Calculated properties

Compound  Symmetry  Case  Method  Remark  Result
monoclinic La-Ir-Sn compound La3Ir2Sn4  #12  -  r2SCAN  -  interband ε2 (0.5 eV) 42; interband ε2 (0.75 eV) 33; interband ε2 (1 eV) 26; interband ε2 (1.25 eV) 23; interband ε2 (1.5 eV) 20; interband ε2 (2 eV) 16
triclinic C12H10O2  #2  -  r²SCAN+rVV10 shifted to the HSE06 gap  -  onset of direct absorption at 1 per μm 4.11 eV; calculated onset above band gap 0.02 eV; onset of direct absorption at 10 per μm 4.22 eV; direct absorption at 589 nm 0.00 per μm; efficiency of an ideal solar cell 0.5 μm thick by direct absorption 0.0 %
CuAl3P2Te2  P-4m2  -  a model fitted to full electron-phonon transport (PBEsol, on bands fitted to HSE06's, with spin-orbit coupling)  not converged  best power factor with holes, as a mean over directions, by a model fitted to full matrix elements 11 μW/(cm K²)
orthorhombic Sc3InO2 (scandium indium oxide)  #59  -  HSE06  -  calculated band gap with spin-orbit coupling 0.00 eV
BeSiP2  I-42d  O on P's site  r²SCAN with HSE06 band edges  -  zero phonon line (hole capture at charge 0) 1.43 eV; relaxation energy (hole capture at charge 0) 1.04 eV; mean phonon energy (hole capture at charge 0) 26 meV; lower bound on the Huang Rhys factor (hole capture at charge 0) 40.6; classical barrier to nonradiative capture (hole capture at charge 0) 0.04 eV
GaPSb (Sb fraction 0.625)/In0.9375Ga0.0625As0.875P0.125 heterostructure on a (001) In0.625Ga0.375As substrate  -  -  HSE06 with spin–orbit coupling  -  electron barrier from the first layer into the second -0.779 eV; hole barrier from the first layer into the second 0.349 eV; calculated first layer's gap 0.893 eV; calculated second layer's gap 0.463 eV
orthorhombic RbCaI3 (rubidium calcium iodide)  #62  -  r2SCAN  -  density 3.95 g/cm³; energy above competing phases -10 meV/atom; cohesive energy 3.15 eV/atom
cubic Mg-Bi compound Mg7Bi  #225  -  r2SCAN  metallic, and in good metals electrons carry most of the heat  bulk over shear modulus 2.01; longitudinal sound speed 4.54 km/s; transverse sound speed 2.48 km/s; mean sound speed 2.77 km/s; Debye temperature 288 K; minimum lattice thermal conductivity 0.65 W/(m K)
monoclinic BaAgInSe3 (barium silver indium selenide)  #11  -  r²SCAN with spin–orbit coupling  The undoped crystal's own electrons and holes change the coefficient by 10 μV/K or more up to 10¹⁸ per cm³ at 900 K, and the second set's often at heavier doping and lower temperature too. Those values hang on the gap, and on giving electrons and holes the same relaxation time. r2SCAN usually makes a gap too narrow. HSE06 gives these bands a gap of 1.30 eV  undoped Seebeck coefficient (600 K) -492 μV/K; undoped Seebeck coefficient (900 K) -302 μV/K
beta-copper tetraiodomercurate  -  +1.5% strain applied along the [001] axis  r2SCAN  without LO-TO splitting  highest zone-center phonon frequency 137 cm-1
glassy La–Hf–O (21.8 at.% La, 15.2 at.% Hf and 63 at.% O)  -  -  r²SCAN+rVV10  a learned potential made the glass  density 7.40 g/cm³
TiWMn2  P4/mmm  -  r2SCAN  -  electrons per atom (filled shells, Ti 3d) 2.9; band centre from the Fermi level (filled shells, Ti 3d) -2.19 eV; electrons per atom (filled shells, W 5d) 5.0; band centre from the Fermi level (filled shells, W 5d) -3.18 eV; electrons per atom (filled shells, Mn 3d) 6.0; band centre from the Fermi level (filled shells, Mn 3d) -1.93 eV